crystal & space group & functional & single-crystal elastic constant C46 [GPa] \\
\hline
Cs2KMn(CN)6 & P21/c & r²SCAN & -0.6 \\